First-principles data

According to DFT-r2SCAN, Mg3Ir3Ga2B (magnesium iridium gallium boride) [P-62m] has a Bader volume averaged over Mg sites of 5.0 Å3, a Bader volume averaged over Ir sites of 22.4 Å3, a Bader volume averaged over Ga sites of 18.1 Å3 and a Bader volume averaged over B sites of 7.3 Å3.

According to DFT-r2SCAN, CrU2Se6 [P21/c] has a Bader volume averaged over Cr sites of 10.3 Å3, a Bader volume averaged over U sites of 19.7 Å3 and a Bader volume averaged over Se sites of 27.0 Å3.